At the r2SCAN+rVV10 level, cubic Cs1 F10 Y3 (space group Fm-3m, #225) shows a cell volume V (112 atoms) of 1574 Å³.
At the SevenNet-0 (machine-learned potential) level, rutile-type PdF2 (space group P42/mnm) shows a cell volume V (6 atoms) of 85.66 Å³.
According to DFT (PBEsol), hexagonal Cr3 Pt1 (space group P63/mmc, #194) has a cell volume V of 98.40 Å³ and a number of formula units Z of 2.
According to AM05, tetragonal Al2 Pd3 Zn1 (space group P4/mmm, #123) has a cell volume V of 83.63 Å³, a number of formula units Z of 1 and a volume per atom of 13.94 Å³.
At the GFN1-xTB (tight binding) level, Cu8Ga (space group I4/mmm) shows a cell volume V (18 atoms) of 261.6 Å³.
At the SevenNet-l3i5 (machine-learned potential) level, TaPt5 (space group P4/mmm) shows a cell volume V of 97.23 Å³ and a number of atoms in the cell of 6.
According to DFT (PBEsol), tetragonal Fe3 Mn1 Ni1 Pt1 (space group P4mm, #99) (remark: doubtful) has a cell volume V (6 atoms) of 69.62 Å³.
According to r2SCAN+D3(BJ), scheelite-type scandium orthovanadate has a cell volume V (Z = 4) of 247.5 Å³.
At the r2SCAN meta-GGA level, monoclinic lithium metaplumbate (Li2PbO3) (space group C2/m, #12) shows a cell volume V (Z = 4) of 260.4 Å³ and a volume per atom of 10.85 Å³.
At the r2SCANh level, colquiriite-type LiCaFeF6 shows a cell volume V (18 atoms) of 220.5 Å³.
According to PET-OMAD-S (machine-learned potential), rhombohedral Cd1 Pb1 S1 Se1 (space group R3m, #160) has a cell volume V (hexagonal axes, Z = 3) of 286.1 Å³.
According to r2SCAN+D4, NbAs7O13 (space group R3m) has a cell volume V (hexagonal axes, Z = 3) of 1003 Å³.